SnZn₂Te₄ in No. 111, n-type carriers
functional: HSE06 with spin–orbit coupling
Seebeck coefficient S at T = 600 K and doping concentration 1e+18 cm⁻³: -184 uV/K
Seebeck coefficient S at T = 600 K and doping concentration 1e+19 cm⁻³: -205 uV/K
Seebeck coefficient S at T = 600 K and doping concentration 1e+20 cm⁻³: -84 uV/K

Hf2RhIn in P4/mmm
functional: r²SCAN
EFG tensor eigenvalue V_zz for Hf: 2.32 ×10²¹ V/m²
Hf-site field-gradient asymmetry parameter: 0.00
absolute value of the nuclear quadrupole coupling constant of hafnium: 189 MHz
highest-frequency Hf NQR line: 40.6 MHz
EFG tensor eigenvalue V_zz for Rh: -5.07 ×10²¹ V/m²
Rh-site field-gradient asymmetry parameter: 0.00

BiLa₄Te₃ in No. 166
functional: r²SCAN+rVV10
unscreened plasma energy of the conduction electrons: 3.90 eV
lowest of the three principal unscreened plasma energies: 3.53 eV
energy of the lowest-lying plasmon: 10.42 eV
solar absorptance α_s (opaque): 59 %
visible light transmittance of a 10 nm film: 58 %
spectral width of the hyperbolic regime: 0.00 eV

BaMnTaN3 in Fddd
functional: r²SCAN
heat of formation: -1.11 eV per atom

Cd₃Se₂S in No. 9
functional: r²SCAN
n_b: 2.484
refractive index n for polarisation along θ = 63° from z, φ = 0° from x: 2.485
refractive index n for polarisation along θ = 27° from z, φ = 180° from x: 2.485

Ga₄P₂AsSb in No. 156, constrained to the Al₄P₂AsSb lattice
functional: r²SCANh
calculated direct gap E_g,dir: 0.346 eV

TbLiO₂(1 0 0) surface in No. 62, top layer O, then Li
functional: r²SCAN
vertical relaxation of surface oxygen (negative towards the centre of the slab): -0.27 Å

PbCuAsO4 in P2/c, temperature: 300
functional: r²SCAN+U+rVV10
c-axis lattice thermal conductivity at 300 K from the Boltzmann transport equation with r2SCAN+U: 2.36 W m-1 K-1

Ge(110) [Fd3̄m]/GaAs(110) [F4̄3m] interface
functional: r²SCAN+rVV10 with HSE06 band edges
remark: this method missed its lab check
conduction band offset E_c(Ge) − E_c(GaAs): -0.05 eV
experiment: the interface of Ge with GaAs: conduction band offset 0.268 eV (GaAs's edge is the higher, 300 K)

Sn₂GaCoTe in No. 123
functional: r²SCAN
interband part of Im ε(ω) at a photon energy of 0.5 eV: 8.4
interband part of Im ε(ω) at a photon energy of 0.75 eV: 7.0
interband part of Im ε(ω) at a photon energy of 1 eV: 8.5
interband part of Im ε(ω) at a photon energy of 1.25 eV: 15
interband part of Im ε(ω) at a photon energy of 1.5 eV: 18
interband part of Im ε(ω) at a photon energy of 2 eV: 33

AlAuTe₂ in No. 122
functional: r²SCAN
crystal density: 6.63 g/cm^3
decomposition energy ΔE_d (compound minus competing phases): 43 meV atom⁻¹
E_coh per atom: 3.23 eV per atom

PdHgCsF₅ in No. 74
functional: r²SCAN
Pd–F nearest-neighbor distance: 1.97 Å
Hg–F nearest-neighbor distance: 2.25 Å
Cs–F nearest-neighbor distance: 3.07 Å